Computed values

- Pr7Pt3 [P63mc]: r2SCAN phonon cutoff energy 18 meV
- 1T-HfSe2 [P-3m1, no. 164], holes: PBEsol on HSE06 bands + SOC phonon cutoff energy 27 meV